Q: What does DFT-r2SCAN give for monoclinic Ga11Si36BC36N12 (space group Cm, No. 8)?
A: The cell volume V is 1997 Å³, the number of formula units Z is 2 and the volume per atom is 10.40 Å³.

Task: estimate the DFT-r2SCAN result for tetragonal SrMg2Sn2 (space group I4/mmm, No. 139).
Answer: unit-cell volume (Z = 2) 281.6 Å³

Task: estimate the HISS result for AlPt2In (space group Pmm2).
Answer: volume of the unit cell 72.54 Å³ and number of atoms in the cell 4

Task: estimate the r2SCAN+rVV10 result for tetragonal CaSbTe2F (space group P4/nmm, No. 129).
Answer: volume of the conventional unit cell (10 atoms) 266.6 Å³ and volume per atom 26.66 Å³

Q: What does DFT-r2SCAN give for HgZn4Se4Te (space group Imm2)?
A: The unit cell volume is 501.1 Å³, the number of atoms in the cell is 20 and the volume per atom is 25.06 Å³.

Q: What does DFT-PBEsol give for orthorhombic Ca2Co4Si2GeSb (space group Amm2, No. 38)?
A: The volume of the conventional unit cell (Z = 2) is 317.0 Å³ and the volume per atom is 15.85 Å³.

Task: estimate the PBE+D3(BJ) result for rhombohedral SbInSe2Te (space group R3m, No. 160).
Answer: cell volume V (hexagonal axes, Z = 3) 412.6 Å³

Q: What does DFT-r2SCAN give for cubic Sc4C3 (space group I-43d, No. 220)?
A: The volume of the conventional unit cell is 373.5 Å³, the number of formula units Z is 4 and the volume per atom is 13.34 Å³.